Compound; Space group; Case; Method; Remark; Result
La6Sn2C; Fm-3m, No. 225; -; r2SCAN; -; "shortest La–C bond length 2.52 Å; shortest La–Sn bond length 3.63 Å"
C4H8N2O2Se; P-1; +0.5% biaxial strain in the (010) plane; r2SCAN+D3(BJ)-ATM; doubtful; electron effective mass 3.72 mₑ
La4CBi2; P21/m; -; r2SCAN+rVV10; -; "number of 5d electrons per lanthanum atom in filled states 2.0; number of 4f electrons per lanthanum atom in filled states 0.2; lanthanum 4f band centre (filled states only, Fermi level at zero) -1.83 eV; number of 2p electrons per carbon atom in filled states 2.9; carbon 2p band centre (filled states only, Fermi level at zero) -2.25 eV; number of 6s electrons per bismuth atom in filled states 1.6"
(100) RhPt3 surface; I4/mmm, No. 139; 5.8 Å slab; r2SCAN; -; vacuum work function 5.57 eV